Computed values

Compound, Space group, Method, Magnetic moment per formula unit [μB]
Ag2PbSiS4, Ama2, r2SCAN meta-GGA, 0.00
AlFe2Hf, P4/mmm, r2SCAN meta-GGA, 0.00